Calculated properties

Formula & Symmetry & Theory & Result \\
\hline
Co$_5$NbRuTa & Pmm2, #25 & MACE-MPA-0 (machine-learned potential) & conventional cell volume 101.2 Å³; number of atoms in the cell 8 \\
Hg$_4$STe$_4$Zn & Cm, #8 & PBEsol & conventional cell volume 619.7 Å³; number of formula units Z 2 \\
CsCl-type ruthenium aluminide & - & PBEsol & conventional cell volume 26.49 Å³; number of atoms in the cell 2 \\
A-type scandium oxide & - & rigid-ion Morse (force field) & conventional cell volume 58.74 Å³; number of formula units Z 1 \\